Calculated properties

Within r²SCAN, cubic Ca₃Ga₂Si₃O₁₂ (space group Ia3̄d, cubic) is found to have a quadrupole coupling size (Ga) of 10.9 MHz, a highest NQR line (Ga) of 5.45 MHz, a field gradient Vzz (Si) of -1.48 ×10²¹ V/m², a field gradient's asymmetry (Si) of 0.00, a field gradient Vzz (O) of 7.55 ×10²¹ V/m² and a field gradient's asymmetry (O) of 0.47.

I4₁/amd Sn(101)/R3̄m KPrO₂(101̄4), lattice match 3 was studied in r2SCAN+rVV10, where its shortest distance across equals 2.10 Å and its interface dipole equals 1.84 eV.

SrCaSn2O6 (space group Pmc21) (on the lattice of SrCaPb2O6) was studied in GGA-PBEsol, where its lowest optical phonon at the zone centre (negative if imaginary) equals 83.52 cm⁻¹, its mean electronic relative permittivity equals 4.944 and its long-wavelength refractive index (mean over directions) equals 2.224.

Within GGA-PBEsol, triclinic InB₃SbAs₃ (space group P1, triclinic) (remark: without LO-TO splitting) is found to have a highest zone-center phonon of 643 cm-1.

Within r2SCAN and r2SCAN+rVV10, tetragonal magnesium cadmium zinc selenide (Mg₂CdZnSe₄) (space group I4̄2m, tetragonal) is found to have a largest Pockels coefficient of 1.99 pm/V, a largest n3r of 23.8 pm/V and a largest n3r over the permittivity along the field of 2.98 pm/V.

Within r²SCAN, orthorhombic CuHgBe₂AlTe₅ (space group C222, orthorhombic) is found to have a magnetic moment of 0.00 μB/atom.

orthorhombic barium gold vanadium selenide (BaAu₂VSe₄) (space group I222, orthorhombic) was studied in r2SCAN+rVV10 (remark: may be too low, without LO-TO splitting), where its highest phonon frequency equals 340 cm-1.

Within r²SCAN, hexagonal intermetallic PrAuPb (space group P6₃mc, hexagonal) (remark: doubtful: the cell isn't fully relaxed) is found to have a volume of 27.0 Å³/atom.